{"compound": "Ca₂Au₆Ga", "space_group": "P-3m1", "method": "r2SCAN meta-GGA", "L*": 88, "colour parameter a*": 0.00, "b*": 5, "chroma C*": 5}
{"compound": "ordered Hf₀.₇₅Zr₀.₂₅Pd₃", "space_group": "P4/mmm", "method": "r2SCAN meta-GGA", "L*": 82, "colour parameter a*": -2, "b*": -4, "chroma C*": 4}
{"compound": "Sc₂Ir₅GaB₂", "space_group": "P4/mbm", "method": "r2SCAN meta-GGA", "L*": 76, "colour parameter a*": -2, "b*": 1, "chroma C*": 2}
{"compound": "Mn₃Fe", "space_group": "P4/mmm", "method": "r2SCAN meta-GGA", "L*": 83, "colour parameter a*": -1, "b*": 9, "chroma C*": 9}
{"compound": "Sc₂Pd₆Al", "space_group": "R-3m", "method": "r2SCAN meta-GGA", "L*": 80, "colour parameter a*": -1, "b*": 0.00, "chroma C*": 1}
{"compound": "MgTiRh", "space_group": "P4/nmm", "method": "r2SCAN meta-GGA", "L*": 82, "colour parameter a*": 1, "b*": 3, "chroma C*": 3}
{"compound": "Pd3Pt2Cu4", "space_group": "C2/m", "method": "r2SCAN meta-GGA", "L*": 84, "colour parameter a*": 1, "b*": 4, "chroma C*": 4}
{"compound": "Ca₄GaSi₃", "space_group": "Pmm2", "method": "r2SCAN meta-GGA", "L*": 70, "colour parameter a*": -1, "b*": -5, "chroma C*": 5}
{"compound": "La₄Ni₂Al₅", "space_group": "P2/m", "method": "r2SCAN meta-GGA", "L*": 80, "colour parameter a*": 0.00, "b*": 3, "chroma C*": 3}
{"compound": "Ti₂CoRh", "space_group": "P4/mmm", "method": "r2SCAN meta-GGA", "L*": 75, "colour parameter a*": 0.00, "b*": -4, "chroma C*": 4}
{"compound": "Sc₄GeS₂", "space_group": "Cmcm", "method": "r2SCAN meta-GGA", "L*": 69, "colour parameter a*": -1, "b*": -1, "chroma C*": 2}
{"compound": "Zr2Zn2GaAl", "space_group": "P-6m2", "method": "r2SCAN meta-GGA", "L*": 75, "colour parameter a*": 2, "b*": 5, "chroma C*": 5}